With DFT (r2SCAN), we obtain for CaNiIn2 in Cmcm a mean absorption of a small sphere in water from 700 to 1350 nm of 7.0 μm² per μm³ and a mean absorption of a small sphere in water from 400 to 700 nm of 16.0 μm² per μm³.

Calculations on CaNiGa2 in Cmcm with DFT (r2SCAN) yield a mean absorption of a small sphere in water from 700 to 1350 nm of 6.0 μm² per μm³ and a mean absorption of a small sphere in water from 400 to 700 nm of 20.9 μm² per μm³.

Calculations on Sn3Sb2Te3 in P4/mmm with DFT (r2SCAN) yield a mean absorption of a small sphere in water from 700 to 1350 nm of 2.4 μm² per μm³ and a mean absorption of a small sphere in water from 400 to 700 nm of 8.6 μm² per μm³.

Calculations on SrCa2Pt in Cmcm with DFT (r2SCAN) yield a mean absorption of a small sphere in water from 700 to 1350 nm of 7.5 μm² per μm³ and a mean absorption of a small sphere in water from 400 to 700 nm of 44.7 μm² per μm³.

With DFT (r2SCAN), we obtain for CaLu3Pd4 in Im-3m a mean absorption of a small sphere in water from 700 to 1350 nm of 4.5 μm² per μm³ and a mean absorption of a small sphere in water from 400 to 700 nm of 40.0 μm² per μm³.

With DFT (r2SCAN), we obtain for ScZr3Ni2 in Pmc21 a mean absorption of a small sphere in water from 700 to 1350 nm of 4.6 μm² per μm³ and a mean absorption of a small sphere in water from 400 to 700 nm of 12.0 μm² per μm³.

Calculations on Mg3NiPt2Sn3 in Imm2 with DFT (r2SCAN) yield a mean absorption of a small sphere in water from 700 to 1350 nm of 2.9 μm² per μm³ and a mean absorption of a small sphere in water from 400 to 700 nm of 35.9 μm² per μm³.

With DFT (r2SCAN), we obtain for Pd4PtHgSe in P4/mmm a mean absorption of a small sphere in water from 700 to 1350 nm of 3.7 μm² per μm³ and a mean absorption of a small sphere in water from 400 to 700 nm of 17.9 μm² per μm³.

With DFT (r2SCAN), we obtain for ZrRhSi in Pnma a mean absorption of a small sphere in water from 700 to 1350 nm of 4.1 μm² per μm³ and a mean absorption of a small sphere in water from 400 to 700 nm of 12.6 μm² per μm³.

With r²SCAN+rVV10, we obtain for LuMgRh2 in Fm-3m a mean absorption of a small sphere in water from 700 to 1350 nm of 4.4 μm² per μm³ and a mean absorption of a small sphere in water from 400 to 700 nm of 25.3 μm² per μm³.